Bi2Ca3La in I4mm, tetragonal / r2SCAN+rVV10 (remark: the magnetic order is undecided) / magnetic moment per formula unit 0.75 μB